| Crystal | Symmetry | System | Functional | Remark | Result |
|---|---|---|---|---|---|
| Pb₄STe₃ | C2/m, No. 12 | - | PBEsol | without LO-TO splitting | highest-frequency Γ mode without LO–TO splitting 158 cm⁻¹ |
| Ba₃Ga₂N₄ | C2/c, No. 15 | - | r2SCAN | - | gallium electric field gradient (V_zz) -2.17 ×10²¹ V/m²; quadrupole asymmetry parameter for gallium 0.82; absolute value of the nuclear quadrupole coupling constant of gallium 8.99 MHz; highest Ga NQR frequency 4.97 MHz |
| TiH2 on InAlP2(001) | - | - | r2SCAN | - | interfacial energy σ 0.57 J/m^2 |
| Ca₂Rh₂Zn | C2/c, No. 15 | - | r2SCAN | - | ħω_p (intraband, unscreened) 2.82 eV; minimum unscreened plasma energy over polarizations 2.42 eV; lowest plasmon frequency 7.92 eV; plasmonic quality factor −ε_1/ε_2 at 633 nm 0.01; solar absorptance α_s (opaque) 46 %; daylight transmittance of a 10 nm film 28 % |
| GaN(0001̄)–VPd₃ interface | - | - | r2SCAN | - | interfacial energy σ 1.22 J/m^2 |
| MoV4 | I4/m | - | LDA | - | N(E) within ~0.4 eV of E_F 1.356 states/eV per atom |
| In₄Te₃S | Pm, No. 6 | - | AM05 | doubtful: it includes the strain energy of another functional's geometry | InS–InTe mixing energy (Pnnm endmembers as reference) 21.03 meV/atom |
| La3ScO | Pm-3m | - | PBEsol | - | N(E) within ~0.4 eV of E_F 0.985 states/eV per atom |
| Y6FeAs2 | Pmc21 | - | r2SCAN | - | net magnetization 0.3 Bohr magnetons per atom |
| KFeTeO₆ | P312, No. 149 | - | r2SCAN+U | - | bulk modulus divided by modulus of rigidity 1.92; longitudinal sound velocity 4.92 km/s; transverse wave speed c_T 2.73 km/s; average sound speed v_avg 3.04 km/s; Debye temperature θ_D 369 K; minimum lattice thermal conductivity κ_min 0.96 W/(m K) |
| Ba₃Sc₂Sb₄ | C2/m, No. 12 | - | r2SCAN+rVV10 | - | scandium electric field gradient (V_zz) -2.64 ×10²¹ V/m²; quadrupole asymmetry parameter for scandium 0.27; absolute value of the nuclear quadrupole coupling constant of scandium 14.0 MHz; highest Sc NQR frequency 2.99 MHz |
| TiRe on 6H-SiC(0001) | - | - | r2SCAN | - | interfacial energy σ 1.99 J/m^2 |
| Ti₃Si₄C₇ | R3m, No. 160 | - | optB86b-vdW | doubtful: it includes the strain energy of another functional's geometry | enthalpy of formation -0.2 eV per atom |
| (Co₀.₂₅Fe₀.₇₅)₂B | I4/mcm, No. 140 | random alloy | r2SCAN | - | enthalpy of formation -0.2 eV per atom |
| zinc sulfide | P6₂22, No. 180 | - | HSE06+D3 | with a line 85% as strong at 248 cm⁻¹ | HSE06 Raman shift of the most intense line 351 cm⁻¹ |
| double perovskite Sr₂YSbO₆ | - | Li_Sr | r2SCAN with HSE06 band edges | - | ε(0/-) − E_v 1.08 eV; E_c − ε(0/-) 4.69 eV |
| AuTlCl₄ | C2/m, No. 12 | - | LDA | doubtful | hole effective mass (harmonic mean over directions) 1.544 m_e |
| SrMnSeO6 | P312 | (0001) surface, ending in half a plane of Sr over 3 O | r2SCAN+U | - | surface energy 1.1 J/m^2 |
| Mg7Rh | R-3m | - | r2SCAN | - | ħω_p (intraband, unscreened) 6.02 eV; minimum unscreened plasma energy over polarizations 5.68 eV; lowest plasmon frequency 11.62 eV; plasmonic quality factor −ε_1/ε_2 at 633 nm 0.82; solar absorptance α_s (opaque) 27 %; daylight transmittance of a 10 nm film 22 % |
| Y₆Ga₂S | P2₁/c, No. 14 | - | r2SCAN | - | gallium electric field gradient (V_zz) -5.26 ×10²¹ V/m²; quadrupole asymmetry parameter for gallium 0.67; absolute value of the nuclear quadrupole coupling constant of gallium 21.7 MHz; highest Ga NQR frequency 11.7 MHz; sulfur electric field gradient (V_zz) -1.67 ×10²¹ V/m²; quadrupole asymmetry parameter for sulfur 0.67 |
| SrAg₃In₄ | P4/mmm, No. 123 | - | r2SCAN | - | colour parameter L* 87; CIELAB red-green coordinate a* 0.00; b* value 0.00; CIELAB chroma 0.00 |
| Zr2NiRu | P4/mmm | - | r2SCAN | - | wavelength of the reflectance dip 440 nm; reflectance at the local minimum of the reflection spectrum 43 % |
| TlSrInF₆ | Imma, No. 74 | - | r2SCAN shifted to the HSE06 gap | - | RI (long-wavelength limit) 1.57; high-frequency dielectric constant ε_∞ 2.45; refractive index at 589 nm 1.58; long-wavelength refractive-index anisotropy 0.023; refractive-index anisotropy at 589 nm 0.024; Abbe number 46 |
| YScTeSe | R3m, No. 160 | - | r2SCAN | - | volume per atom 25 Å3/atom |